First-principles data

crystal  symmetry  method  result
rhombohedral Am<sub>7</sub>O<sub>12</sub>  R-3  r2SCAN  unit cell volume (hexagonal axes) 852.1 Å³; number of formula units Z 3
tetragonal FrPuO<sub>4</sub>  P4/mmm  r2SCAN  unit-cell volume (Z = 1) 114.0 Å³